Formula & Space group & Theory & Result \\
\hline
Cs3NbO8 & I-42m, tetragonal & MACE-MPA-0 (machine-learned potential) & volume of the conventional unit cell (24 atoms) 480.0 Å³; volume per atom 20.00 Å³ \\
PbHSBr & C2/m, monoclinic & r2SCAN+rVV10 & unit cell volume 374.2 Å³; number of formula units Z 4; volume per atom 23.39 Å³ \\
VWIn & P3m1, trigonal & MACE-MPA-0 (machine-learned potential) & cell volume 49.74 Å³; number of formula units Z 1 \\
Ca2Au6In & Fm-3m, cubic & DFT (PBEsol) & volume of the conventional unit cell (36 atoms) 798.0 Å³; volume per atom 22.17 Å³ \\
BaAuSn3 & I4mm & r2SCAN+rVV10 & unit cell volume 280.9 Å³; number of atoms in the cell 10 \\
RaAg4S3 & Cmcm, orthorhombic & r2SCAN meta-GGA & unit cell volume 727.4 Å³; number of formula units Z 4 \\
Ta2Te3 & C2/m, monoclinic & r2SCAN+rVV10 & volume of the unit cell (20 atoms) 529.4 Å³ \\
fcc terbium trihydride & - & DFT (PBE) & volume of the conventional unit cell (Z = 4) 140.2 Å³ \\
NiCu3Al2 & Cmmm, orthorhombic & DFT (PBEsol) & unit cell volume (12 atoms) 144.3 Å³ \\
tetragonal LaBiOS2 & - & r2SCAN+rVV10 & cell volume 227.2 Å³; number of atoms in the cell 10 \\
rhombohedral copper scandium oxide & - & BLYP & unit-cell volume (hexagonal axes) 161.9 Å³; number of formula units Z 3; volume per atom 13.50 Å³ \\
ZrV3S5Te3 & P3m1 & r2SCAN+D3(BJ) & cell volume V (Z = 1) 254.5 Å³ \\